Calculated properties

HfZrMoO6 (Cm, #8)
functional: LDA
net magnetization: 0.21 μB per atom